La-Co-Rh compound La6CoRh [R-3, #148]
functional: r2SCAN
unit cell volume (hexagonal axes, 24 atoms): 814.1 Å³

Sc6TaNbO2 [Fm-3m]
functional: r²SCAN+rVV10
unit cell volume (40 atoms): 686.0 Å³

HfP2S6 [P42/m, #84]
functional: r²SCAN+rVV10
unit cell volume: 421.4 Å³
number of formula units Z: 2

SnGeSi4 [P-1]
functional: PBEsol
cell volume: 270.0 Å³
number of atoms in the cell: 12

Mg-Rh-Al compound MgRh2Al [Fm-3m, #225]
functional: HSE06
unit cell volume: 218.9 Å³
number of atoms in the cell: 16

Rb2MgSe2 [Ibam]
functional: r²SCAN+rVV10
unit cell volume: 663.6 Å³
number of formula units Z: 4

potassium titanium nitride (KTi6N8) [P21/m, #11]
functional: PBEsol
unit cell volume: 355.2 Å³
number of atoms in the cell: 30

CsK3S2 [P-4m2]
functional: PBEsol
unit-cell volume: 212.0 Å³
number of formula units Z: 1

K2Li2GeS4 [C222, #21]
functional: HSE06
cell volume: 410.6 Å³
number of atoms in the cell: 18
volume per atom: 22.81 Å³

Rh-Ag-Cu compound RhAgCu2 [P4/mmm, #123]
functional: MACE-MPA-0 (machine-learned potential)
unit-cell volume (Z = 1): 56.21 Å³

NaNCO [R3m, #160]
functional: LDA
cell volume V (hexagonal axes): 155.1 Å³
number of formula units Z: 3

iridium palladium antimonide (Ir3Pd13Sb16) [P-3m1, #164]
functional: r2SCAN
unit cell volume (32 atoms): 654.4 Å³
volume per atom: 20.45 Å³

tantalum tungsten carbide (Ta4WC5) [C2/m, #12]
functional: r2SCAN
unit-cell volume: 219.3 Å³
number of formula units Z: 2
volume per atom: 10.96 Å³

Ge3Se2S4 [P-1]
functional: PET-OMAD-S+D3(BJ) (machine-learned potential)
conventional cell volume: 171.5 Å³
number of formula units Z: 1
volume per atom: 19.05 Å³

Ag15CuBe8Ge8O32 [I-4, #82]
functional: HSE06
cell volume: 1507 Å³
number of atoms in the cell: 128

BaSn2F6 [Immm]
functional: r2SCAN
volume of the unit cell (18 atoms): 317.0 Å³

sodium yttrium bismuth telluride (Na2YBiTe4) [P2/m, #10]
functional: PET-MAD-S 1.6 (machine-learned potential)
conventional cell volume (8 atoms): 259.2 Å³
volume per atom: 32.41 Å³

Sr-Mg-Zn-In compound SrMg2ZnIn4 [R-3m, #166]
functional: r2SCAN
unit cell volume (hexagonal axes, Z = 3): 613.0 Å³

Al3SbSe4 [Pnma]
functional: r²SCAN+rVV10
unit-cell volume: 825.9 Å³
number of formula units Z: 4

calcium nickel aluminum silicide (CaNiAlSi2) [I-4m2, #119]
functional: mBEEF
volume of the conventional unit cell (Z = 2): 164.6 Å³
volume per atom: 16.46 Å³

kröhnkite-type Na2Cd(SO4)2·2H2O
functional: r²SCAN+rVV10
unit cell volume (38 atoms): 397.1 Å³
volume per atom: 10.45 Å³

Ga3AlPAs3 [Amm2, #38]
functional: MS-B86bl
unit cell volume: 362.7 Å³
number of atoms in the cell: 16
volume per atom: 22.67 Å³

C10H7Br2NO3S [P-1, #2]
functional: r²SCAN+rVV10
volume of the conventional unit cell: 588.0 Å³
number of formula units Z: 2

Sr-Ca-Ni-Al compound SrCaNi2Al6 [Amm2, #38]
functional: PBEsol
volume of the conventional unit cell (20 atoms): 375.0 Å³

GdAu3O6 [P63mc]
functional: r2SCAN
unit-cell volume: 288.2 Å³
number of atoms in the cell: 20
volume per atom: 14.41 Å³

CaZnCdTeO6 [R3]
functional: CAM-B3LYP
unit cell volume (hexagonal axes, 30 atoms): 374.7 Å³

Ag2HgSnTe2Se2 [C2, #5]
functional: r²SCAN+rVV10
cell volume V (16 atoms): 482.6 Å³

rubidium silver telluride (RbAg3Te2) [C2/m, #12]
functional: PBEsol
cell volume: 657.7 Å³
number of atoms in the cell: 24
volume per atom: 27.40 Å³

titanium tin oxide (TiSnO4) [I-4m2, #119]
functional: MS-PBEl
unit cell volume (12 atoms): 155.4 Å³

Sc-Zr-Cu compound Sc3ZrCu2 [Fd-3m, #227]
functional: r²SCAN+rVV10
conventional cell volume: 1846 Å³
number of formula units Z: 16

Nb-Cd compound Nb5Cd [Cmmm, #65]
functional: BEEF-vdW
unit cell volume (Z = 2): 222.8 Å³

Li2GaBTe4 [I-4]
functional: optB86b-vdW
unit cell volume (16 atoms): 427.1 Å³